B₆Co₂₁Re₂ (Fm3̄m, #225)
functional: r²SCAN
unit cell volume (Z = 4): 1118 Å³

PRhRu (F4̄3m, #216)
functional: PET-OMat-S (machine-learned potential)
cell volume V: 170.8 Å³
number of atoms in the cell: 12

PbPtSe₃ (Pnma, #62)
functional: r2SCAN+rVV10
volume of the unit cell (Z = 4): 469.0 Å³

anatase-type NOTa
functional: SevenNet-l3i5 (machine-learned potential)
cell volume: 160.0 Å³
number of atoms in the cell: 12